Calculated properties

Mg4Zn3 (P6/mmm, #191) was studied in r²SCAN, where its states at the Fermi level equals 0.32 per eV per atom. Within r²SCAN+rVV10, KCeCl5 (C2/c) is found to have an elastic constant (C46) of -2.4 GPa. Within r²SCAN, Hf2GeN (P63/mmc, #194) is found to have an absorption of a small sphere in water (400 to 700 nm) of 15 μm²/μm³ and an absorption of a small sphere in water (700 to 1350 nm) of 5.3 μm²/μm³. Ni5O8 (C2/m) was studied in r²SCAN+U, where its energy above hull equals 83 meV/atom and its density equals 5.69 g/cm³. MgNi2O4 (I41/a, #88) was studied in r²SCAN+U, where its site moments (Ni) equals 0.97 μB. Within TASK, CsCuS6 (P-1, #2) (using the r2SCAN-rVV10 relaxed structure) is found to have a calculated least direct gap of 1.52 eV. Experiment gives it a band gap of 2.2 eV. BP4S3Br3 (P21/m, #11) was studied in HSE06, where its calculated band gap equals 3.51 eV. Within r²SCAN+rVV10, ZnSe(110) [F-43m] with a RuSi(110) [P213] overlayer is found to have a work of separation of 1.27 J/m², a shortest distance across of 2.27 Å and an interface dipole of 0.13 eV. Within r²SCAN, SrRuPdAs2 (I-4m2, #119) is found to have an absorption of a small sphere in water (400 to 700 nm) of 20 μm²/μm³ and an absorption of a small sphere in water (700 to 1350 nm) of 9.1 μm²/μm³. Within r²SCAN, FeIr5In4 (P4/mmm, #123) is found to have a formation energy of -0.14 eV per atom. Mn3Ga2O8 (C2/m, #12) was studied in r²SCAN+U, where its vibrational free energy (50 K) equals 74 meV/atom, its vibrational free energy (100 K) equals 73 meV/atom, its vibrational free energy (200 K) equals 66 meV/atom, its vibrational free energy (298 K) equals 53 meV/atom, its vibrational free energy (600 K) equals -23 meV/atom and its vibrational free energy (1000 K) equals -177 meV/atom. RbPu(SO4)2 (P2/c, #13) was studied in r²SCAN+U, where its sizes of spin moments (with spin-orbit coupling, Pu) equals 4.34 μB. Within r²SCAN, ZnGaAlO4 (Imma, #74) is found to have an isochoric specific heat at 298 K of 0.552 J/(g K). Within AFQMC on cohesion (against r²SCAN), CaZn2N2 (P-3m1, #164) is found to have a correction by AFQMC to the cohesive energy of -0.07 eV per atom. LiAl(SeO4)2 (C2/m, #12) was studied in AFQMC on cohesion (with the RPA's size correction), where its cohesive energy by AFQMC equals 4.21 eV per atom and its share of the cohesive energy that comes from correlation equals 51 %. Within r²SCAN, Sc6Ga5Al (Immm, #71) is found to have a nearest neighbours (Sc–Ga) of 2.86 Å and a nearest neighbours (Sc–Al) of 2.92 Å.